Computed values

According to r2SCAN, BeZnSi2P4 (I-42m, #121) has a unit cell volume (16 atoms) of 283.0 Å³.

At the rigid-ion Morse (force field) level, ordered Mg0.5Zn0.5O (Pmmn, #59) shows a volume of the unit cell of 74.30 Å³ and a number of atoms in the cell of 8.

According to PET-OMAD-S (machine-learned potential), Mo4GaC2As (P-6m2, #187) has a unit-cell volume (Z = 1) of 104.7 Å³.

At the PBEsol level, 2H-BaNiO3 (P6_3/mmc, #194) shows a unit cell volume of 129.0 Å³ and a number of formula units Z of 2.

At the r2SCAN level, Li2PdAu (I4/mmm, #139) shows a volume of the unit cell of 113.0 Å³, a number of atoms in the cell of 8 and a volume per atom of 14.13 Å³.

According to r2SCAN, Ga3AsN2 (Cmc21) has a unit cell volume (Z = 4) of 344.9 Å³ and a volume per atom of 14.37 Å³.

According to PBE, AlMo4S8 (F-43m, #216) has a volume of the unit cell of 941.7 Å³, a number of formula units Z of 4 and a volume per atom of 18.11 Å³.

According to r2SCAN+rVV10, ThMn2C (P4/nmm, #129) has a conventional cell volume of 136.1 Å³, a number of atoms in the cell of 8 and a volume per atom of 17.01 Å³.

According to HSE06, Ag4CdSi2S7 (Cc, #9) has a unit-cell volume (Z = 4) of 1240 Å³.

At the PBEsol level, Cd2Pb2P3Sb (C2, #5) shows a cell volume V of 454.6 Å³ and a number of formula units Z of 2.

At the r2SCAN level, B-type Y2O3 shows a conventional cell volume of 412.8 Å³ and a number of atoms in the cell of 30.

According to r2SCAN+rVV10, BaAc2GeSe2 (P6_3/mmc, #194) has a volume of the unit cell of 415.0 Å³, a number of formula units Z of 2 and a volume per atom of 34.58 Å³.

According to HSE06, Pb3Ga3SbSi2O14 (P321, #150) has a unit-cell volume (23 atoms) of 310.5 Å³ and a volume per atom of 13.50 Å³.

According to r2SCAN, BiMgS2Br (C2/m, #12) has a unit-cell volume of 481.6 Å³ and a number of formula units Z of 4.

According to PBEsol, HfAuAl (F-43m, #216) (remark: doubtful: two programs disagree under PBEsol) has a volume of the unit cell of 239.4 Å³, a number of formula units Z of 4 and a volume per atom of 19.95 Å³.

According to EAM (force field), CoNiPd2 (Pmm2, #25) has a cell volume V (8 atoms) of 105.1 Å³.

At the rev-vdW-DF2 level, HgBF4 (R-3m) shows a unit cell volume (hexagonal axes, Z = 6) of 569.2 Å³.

According to PBE, ordered Ti2In0.5Al0.5C (P-6m2, #187) has a unit cell volume of 116.9 Å³ and a number of atoms in the cell of 8.

At the PBEsol level, Ti3Mn2H2 (I4/mmm, #139) shows a conventional cell volume (Z = 2) of 144.2 Å³ and a volume per atom of 10.30 Å³.

According to MACE-MPA-0 (machine-learned potential), HfZr (P-6m2) has a volume of the unit cell of 45.95 Å³ and a number of formula units Z of 1.

At the SevenNet-l3i5 (machine-learned potential) level, Hf2Zr4Pt3AuNi2Al6 (Cm, #8) shows a conventional cell volume of 629.5 Å³, a number of atoms in the cell of 36 and a volume per atom of 17.49 Å³.

According to optB86b-vdW, YCd4O(BO3)3 (Cm) has a unit cell volume (Z = 2) of 430.9 Å³.

According to r2SCAN, YPd2P2 (P4/nmm) has a unit cell volume (10 atoms) of 169.9 Å³.

At the r2SCAN level, Ti2AlB6 (P6/mmm, #191) shows a cell volume V (9 atoms) of 76.59 Å³.